Crystal, Symmetry, Functional, Remark, Result
TiSe, P63/mmc, vdW-DF-C09, -, cell volume 68.37 Å³; number of atoms in the cell 4
AlWCO, P3m1, DFT-r2SCAN, -, cell volume (4 atoms) 46.54 Å³
GeSr2Zn3, #8, DFT-r2SCAN, -, cell volume 278.6 Å³; number of formula units Z 2; volume per atom 23.22 Å³
Ag2HgSnTe3S, Cm, r²SCAN+rVV10, -, cell volume (Z = 2) 491.4 Å³; volume per atom 30.71 Å³
BiGdPd, #216, optB88-vdW, -, cell volume 309.8 Å³; number of formula units Z 4; volume per atom 25.82 Å³
IrNi3Si4, Pm, DFT-PBEsol, -, cell volume 99.99 Å³; number of formula units Z 1; volume per atom 12.50 Å³
TiVMn2S8, P-1, rVV10, -, cell volume (12 atoms) 221.6 Å³
AgF5Sn2, #139, r²SCAN+rVV10, -, cell volume 252.3 Å³; number of formula units Z 2
FeGa5Y3, #189, DFT-r2SCAN, doubtful, cell volume 175.1 Å³; number of atoms in the cell 9
AlGaN3Y, #44, PET-OMat-S (machine-learned potential), -, cell volume 133.9 Å³; number of atoms in the cell 12; volume per atom 11.15 Å³
Co3LiSi2, #164, DFT-r2SCAN, -, cell volume 60.48 Å³; number of atoms in the cell 6
CuAu-I ordered As2GaIn, -, PET-MAD-S 1.6 (machine-learned potential), -, cell volume 102.3 Å³; number of formula units Z 1